Ba$_4$AlSi$_3$(001) slab (Pmm2, orthorhombic) by RPBE => DFT (RPBE) adsorption energy for N* -0.69 eV
TiSn$_2$(11$\bar{2}$1) slab (P6$_2$22, hexagonal) by RPBE => DFT (RPBE) adsorption energy for N* -1.15 eV
U3Ge (Pm-3m), (111) surface by RPBE => DFT (RPBE) adsorption energy for N* -2.55 eV